Calculated properties

1. copper(III) oxide (Cu2O3) [Fdd2, #43], (110) surface plane, 14.9 Å film: HSE06 surface ionization energy 8.16 eV
2. lutetium niobium oxide (LuNbO3) [P1, #1]: r²SCAN density 8.43 g/cm³, energy above competing phases -40 meV/atom, cohesive energy 7.14 eV/atom
3. Cu2ZnSnS4 [I-42m], Au substituting for Cu, 1 in 10: PBEsol calculated gap between filled and empty levels 0.030 eV
4. AcHO [Pnma, #62]: HSE06 calculated least direct gap 5.06 eV